DFT results

| crystal | symmetry | theory | remark | result |
|---|---|---|---|---|
| intermetallic MnPdAuIn | #216 | r2SCAN | - | E_above_hull 49 meV/atom; energy of cohesion 3.70 eV/atom; electronic DOS g(EF) 0.36 per eV per atom; γ_bare 3.36 mJ/(mol K²); ρ 11.52 g cm⁻³; ΔEf with SOC -0.417 eV/atom |
| CoPdO₄ (cobalt palladium oxide) | #44 | r2SCAN+U | - | E_above_hull 109 meV/atom; electronic DOS g(EF) 0.26 per eV per atom; γ_bare 3.72 mJ/(mol K²); ρ 6.38 g cm⁻³ |
| Fe3Ni12Cu | P4/mmm | r2SCAN | - | E_above_hull 10 meV/atom; energy of cohesion 4.70 eV/atom; electronic DOS g(EF) 0.62 per eV per atom; γ_bare 23.5 mJ/(mol K²); ρ 8.98 g cm⁻³ |
| intermetallic RuIr₆Ni | #123 | PBEsol+DMFT | - | electronic heat capacity coefficient 20.552 mJ/(mol K²) |
| Gd₃AlCrS₇ (gadolinium aluminum chromium sulfide) | #1 | r2SCAN | - | phonon entropy at 50 K 38 J/(mol K); phonon entropy at 100 K 118 J/(mol K); phonon entropy at 200 K 260 J/(mol K); phonon entropy at 298 K 364 J/(mol K); phonon entropy at 600 K 562 J/(mol K); phonon entropy at 1000 K 712 J/(mol K) |
| non-crystalline ZrO₂–HfO₂–Al₂O₃ (42.1 mol% ZrO₂, 40.9 mol% HfO₂, 17 mol% Al₂O₃) | - | r2SCAN+rVV10 | a learned potential made the glass | vibrational entropy at room temperature 2.14 k_B per atom; zero-point energy (ZPE) 73.7 meV/atom |
| PtAgAu2 | Cmmm | r2SCAN | - | E_above_hull 5 meV/atom; energy of cohesion 3.90 eV/atom; electronic DOS g(EF) 0.31 per eV per atom; γ_bare 2.88 mJ/(mol K²); ρ 17.25 g cm⁻³; ΔEf with SOC -0.044 eV/atom |
| SrLa3Rh | P63/mmc | r2SCAN | - | E_above_hull 81 meV/atom; energy of cohesion 4.11 eV/atom; electronic DOS g(EF) 1.07 per eV per atom; γ_bare 12.65 mJ/(mol K²); ρ 5.29 g cm⁻³ |